Computed values

CaZn2In [Pmma]; r2SCAN meta-GGA; total spin moment 0.00 μB/formula unit
Ta2As [Pnma]; r2SCAN meta-GGA; net moment per formula unit 0.00 μB